First-principles data

## ordered In1.5Al0.5O3 (space group No. 148)
G0W0@r2SCAN results
theoretical Eg (G0W0): 3.81 eV

## Li3SbAs2O9 (space group No. 147)
G0W0@r2SCAN results
theoretical Eg (G0W0): 6.18 eV

## Sr2O(CN2) (space group R-3m)
G0W0@r2SCAN results
theoretical Eg (G0W0): 5.88 eV

## Aurivillius-phase SrBi2Ta2O9 (space group Cmc21)
G0W0@r2SCAN results
theoretical Eg (G0W0): 4.18 eV
measured: band gap = 3.94 eV (photoconductivity)